Calculated properties

Zn$_{9}$Ti$_{2}$Y [R$\bar{3}$m, No. 166] was studied in r²SCAN, where its energy above hull (E$_{hull}$) equals 12 meV per atom, its atomisation energy per atom equals 2.53 eV per atom, its density of states at the Fermi level equals 0.33 per eV per atom, its bare linear specific-heat coefficient γ$_{b}$ equals 9.4 mJ/(mol K²) and its volumetric mass density equals 6.86 g/cm³.
Within r²SCAN, RuCaSb [P4/nmm, No. 129] is found to have an energy above hull (E$_{hull}$) of 113 meV per atom, an atomisation energy per atom of 4.27 eV per atom, a density of states at the Fermi level of 0.64 per eV per atom, a bare linear specific-heat coefficient γ$_{b}$ of 4.50 mJ/(mol K²), a volumetric mass density of 6.34 g/cm³ and a heat of formation with spin-orbit effects included of -0.625 eV per atom.
NbTa$_{5}$ [Cmmm, No. 65] was studied in r²SCAN, where its energy above hull (E$_{hull}$) equals 10 meV per atom, its atomisation energy per atom equals 7.70 eV per atom, its density of states at the Fermi level equals 1.28 per eV per atom, its bare linear specific-heat coefficient γ$_{b}$ equals 18.12 mJ/(mol K²), its volumetric mass density equals 15.29 g/cm³ and its heat of formation with spin-orbit effects included equals -0.001 eV per atom.
Within r²SCAN, Sn$_{4}$CuNi$_{3}$Ca$_{2}$ [P$\bar{4}$m2, No. 115] is found to have an energy above hull (E$_{hull}$) of 31 meV per atom, an atomisation energy per atom of 3.88 eV per atom, a density of states at the Fermi level of 0.48 per eV per atom, a bare linear specific-heat coefficient γ$_{b}$ of 11.3 mJ/(mol K²), a volumetric mass density of 6.62 g/cm³ and a heat of formation with spin-orbit effects included of -0.376 eV per atom.
Within r²SCAN+rVV10, Ta$_{2}$FeS$_{6}$ [C2/m, No. 12] is found to have an energy above hull (E$_{hull}$) of 53 meV per atom, an atomisation energy per atom of 5.39 eV per atom, a density of states at the Fermi level of 0.14 per eV per atom, a bare linear specific-heat coefficient γ$_{b}$ of 2.97 mJ/(mol K²), a volumetric mass density of 5.85 g/cm³ and a heat of formation with spin-orbit effects included of -0.938 eV per atom.
Pt$_{7}$Mg$_{4}$Si$_{6}$ [Im$\bar{3}$m, No. 229] was studied in r²SCAN, where its energy above hull (E$_{hull}$) equals 0.0 meV per atom, its atomisation energy per atom equals 5.21 eV per atom, its density of states at the Fermi level equals 0.13 per eV per atom, its bare linear specific-heat coefficient γ$_{b}$ equals 5.1 mJ/(mol K²), its volumetric mass density equals 10.4 g/cm³ and its heat of formation with spin-orbit effects included equals -0.806 eV per atom.
Within r²SCAN, Zr4FeCo3 [I4/mmm] is found to have an energy above hull (E$_{hull}$) of 21 meV per atom, an atomisation energy per atom of 5.46 eV per atom, a density of states at the Fermi level of 0.52 per eV per atom, a bare linear specific-heat coefficient γ$_{b}$ of 9.76 mJ/(mol K²) and a volumetric mass density of 7.54 g/cm³.
Cu$_{4}$HfY [P4/mmm, No. 123] was studied in r²SCAN, where its energy above hull (E$_{hull}$) equals 85 meV per atom, its atomisation energy per atom equals 4.47 eV per atom, its density of states at the Fermi level equals 0.37 per eV per atom, its bare linear specific-heat coefficient γ$_{b}$ equals 5.16 mJ/(mol K²), its volumetric mass density equals 8.97 g/cm³ and its heat of formation with spin-orbit effects included equals -0.129 eV per atom.
Y$_{8}$Ge$_{5}$Bi [I$\bar{4}$, No. 82] was studied in r²SCAN, where its energy above hull (E$_{hull}$) equals 26 meV per atom, its atomisation energy per atom equals 4.89 eV per atom, its density of states at the Fermi level equals 0.50 per eV per atom, its bare linear specific-heat coefficient γ$_{b}$ equals 16.7 mJ/(mol K²), its volumetric mass density equals 5.96 g/cm³ and its heat of formation with spin-orbit effects included equals -0.983 eV per atom.
Within r²SCAN, KMg$_{3}$C$_{4}$O$_{12}$ [R32, No. 155] is found to have an energy above hull (E$_{hull}$) of 50 meV per atom, an atomisation energy per atom of 5.53 eV per atom, a density of states at the Fermi level of 0.35 per eV per atom, a bare linear specific-heat coefficient γ$_{b}$ of 16.4 mJ/(mol K²) and a volumetric mass density of 2.73 g/cm³.
AlGa$_{2}$Sc$_{8}$ [Immm, No. 71] was studied in r²SCAN, where its energy above hull (E$_{hull}$) equals 75 meV per atom, its atomisation energy per atom equals 4.10 eV per atom, its density of states at the Fermi level equals 0.59 per eV per atom, its bare linear specific-heat coefficient γ$_{b}$ equals 15.2 mJ/(mol K²) and its volumetric mass density equals 3.67 g/cm³.
V$_{5}$TaC$_{6}$ [C2/m, No. 12] was studied in r²SCAN, where its energy above hull (E$_{hull}$) equals 84 meV per atom, its atomisation energy per atom equals 6.95 eV per atom, its density of states at the Fermi level equals 0.42 per eV per atom, its bare linear specific-heat coefficient γ$_{b}$ equals 11.8 mJ/(mol K²), its volumetric mass density equals 7.52 g/cm³ and its heat of formation with spin-orbit effects included equals -0.536 eV per atom.